Simulation summary

When RuNiBaAs2 (I-4m2) is calculated with r2SCAN, the lightness in the CIE L*a*b* color space is 68, the CIE 1976 a* coordinate is 5, the CIELAB b* is 2 and the C*ab is 6.

We ran r2SCAN on Ga5Au7La (Imm2) and found that its lightness in the CIE L*a*b* color space is 88, its CIE 1976 a* coordinate is 0.00, its CIELAB b* is 6 and its C*ab is 6.

We ran r2SCAN on delta-Ni3Sb and found that its lightness in the CIE L*a*b* color space is 76, its CIE 1976 a* coordinate is 1, its CIELAB b* is 12 and its C*ab is 12.

We ran r2SCAN on Ga4Cu6La (P-6m2) and found that its lightness in the CIE L*a*b* color space is 83, its CIE 1976 a* coordinate is 1, its CIELAB b* is 11 and its C*ab is 11.

We ran r2SCAN on Sn3ZnPd4Y2 (P-4m2) and found that its lightness in the CIE L*a*b* color space is 74, its CIE 1976 a* coordinate is 6, its CIELAB b* is 9 and its C*ab is 11.

When Co3Ni3Te8 (R-3m) is calculated with r2SCAN, the lightness in the CIE L*a*b* color space is 77, the CIE 1976 a* coordinate is 0.00, the CIELAB b* is 1 and the C*ab is 1.

When Zn3Ag4 (P6/mmm) is calculated with r2SCAN, the lightness in the CIE L*a*b* color space is 88, the CIE 1976 a* coordinate is 1, the CIELAB b* is 1 and the C*ab is 1.

When Sc2Zr3TaN6 (C2/m) is calculated with r2SCAN, the lightness in the CIE L*a*b* color space is 94, the CIE 1976 a* coordinate is -5, the CIELAB b* is 18 and the C*ab is 19.

We ran r2SCAN on NiIrZn (C2/m) and found that its lightness in the CIE L*a*b* color space is 83, its CIE 1976 a* coordinate is 0.00, its CIELAB b* is 6 and its C*ab is 6.

When Ir7Mn (Fm-3m) is calculated with r2SCAN, the lightness in the CIE L*a*b* color space is 87, the CIE 1976 a* coordinate is 2, the CIELAB b* is 1 and the C*ab is 2.

We ran r2SCAN on Ga4AgIr3Sr2 (P-4m2) and found that its lightness in the CIE L*a*b* color space is 80, its CIE 1976 a* coordinate is 2, its CIELAB b* is 1 and its C*ab is 2.

We ran r2SCAN on Ba2AgAu3Ga4 (P-4m2) and found that its lightness in the CIE L*a*b* color space is 84, its CIE 1976 a* coordinate is 3, its CIELAB b* is 1 and its C*ab is 3.

We ran r2SCAN on Ba2Pd2In (C2/c) and found that its lightness in the CIE L*a*b* color space is 76, its CIELAB b* is 6 and its C*ab is 8.

We ran r2SCAN on LiBaCuAs2 (I-4m2) and found that its lightness in the CIE L*a*b* color space is 70, its CIE 1976 a* coordinate is 1, its CIELAB b* is 0.00 and its C*ab is 1.

We ran r2SCAN on PtNi (I4/mmm) and found that its lightness in the CIE L*a*b* color space is 87, its CIE 1976 a* coordinate is 1 and its CIELAB b* is 3.

When Co2YGeSi (I4mm) is calculated with r2SCAN, the lightness in the CIE L*a*b* color space is 70, the CIE 1976 a* coordinate is 8, the CIELAB b* is -4 and the C*ab is 9.